compound; space group; method; result
orthorhombic potassium oxide (K2O2); Immm, orthorhombic; r2SCAN, averaged at 300 K; average hole effective mass 5.41 m_e
monoclinic PdGeS3; C2/m, monoclinic; r2SCAN+rVV10, averaged at 300 K; average hole effective mass 1.26 m_e
orthorhombic BiSI; Pnma, orthorhombic; r2SCAN, averaged at 300 K; average hole effective mass 1.03 m_e
tetragonal CuGeBO4; I-4, tetragonal; r2SCAN, averaged at 300 K; average hole effective mass 10.69 m_e
tetragonal BeGaBO4; I-4, tetragonal; a calculation of effective masses (r2SCAN on HSE06's structure, without spin-orbit coupling); "average hole effective mass 3.31 m_e; DOS effective mass of electrons m_de 0.52 m_e; smallest principal value of the conduction-band effective mass tensor 0.53 m_e; largest principal value of the conduction-band effective mass tensor 0.53 m_e; energy separation to the next conduction band at the CBM 2.46 eV; hole density-of-states effective mass 8.38 m_e"
trigonal cesium gold sulfide (CsAu3S2); P-3m1, trigonal; r2SCAN+rVV10, averaged at 300 K; average hole effective mass 0.58 m_e
RhTeCl; C2/m; r2SCAN+rVV10, averaged at 300 K; average hole effective mass 1.54 m_e
ilmenite-type ZnGeO3; R-3, rhombohedral; r2SCAN, averaged at 300 K; average hole effective mass 3.05 m_e
cubic silver bismuth sulfide (AgBiS2); Fd-3m, cubic; r2SCAN+D4, averaged at 300 K; average hole effective mass 0.45 m_e
rhombohedral AuCrSeS; R3m, rhombohedral; r2SCAN, averaged at 300 K; average hole effective mass 0.59 m_e
orthorhombic calcium tin oxide (Ca2SnO4); Pbam, orthorhombic; r2SCAN, averaged at 300 K; average hole effective mass 3.017 m_e
HgMnCl4; R-3m; r2SCAN+U+rVV10, averaged at 300 K; average hole effective mass 3.13 m_e
rhombohedral yttrium indium selenide (YInSe2); R-3m, rhombohedral; r2SCAN+rVV10, averaged at 300 K; average hole effective mass 0.23 m_e
monoclinic PbGe3S4; Pm, monoclinic; r2SCAN, averaged at 300 K; average hole effective mass 0.64 m_e
orthorhombic Te2Cl; Pnma, orthorhombic; r2SCAN+rVV10, averaged at 300 K; average hole effective mass 0.35 m_e
SrAg2GeSe4; I222; r2SCAN+rVV10, averaged at 300 K; average hole effective mass 0.36 m_e
orthorhombic lithium bismuth oxide (LiBiO2); Pnma, orthorhombic; r2SCAN+D4, averaged at 300 K; average hole effective mass 0.70 m_e
rhombohedral Ni2InSbO6; R3, rhombohedral; r2SCAN+U, averaged at 300 K; average hole effective mass 7.83 m_e
monoclinic InTeCl; P21/c, monoclinic; r2SCAN+rVV10, averaged at 300 K; average hole effective mass 1.17 m_e
orthorhombic Si2PH; Pnma, orthorhombic; r2SCAN, averaged at 300 K; average hole effective mass 1.26 m_e
monoclinic CdGeSiO5; P21, monoclinic; a calculation of effective masses (r2SCAN on HSE06's structure, without spin-orbit coupling); "average hole effective mass 11.25 m_e; DOS effective mass of electrons m_de 0.47 m_e; smallest principal value of the conduction-band effective mass tensor 0.45 m_e; largest principal value of the conduction-band effective mass tensor 0.51 m_e; energy separation to the next conduction band at the CBM 2.92 eV; hole density-of-states effective mass 8.72 m_e"
tetragonal ordered CdSiSb0.4As1.6; I-4, tetragonal; r2SCAN, averaged at 300 K; average hole effective mass 0.32 m_e
tetragonal magnesium zirconium nitride (MgZrN2); I41/amd, tetragonal; r2SCAN, averaged at 300 K; average hole effective mass 0.60 m_e
defect chalcopyrite MnGa2Se4; -; r2SCAN+rVV10, averaged at 300 K; average hole effective mass 1.68 m_e